Simulation summary

optB86b-vdW run on YCI [#12] finished: unit-cell volume (Z = 4) = 292.7 Å³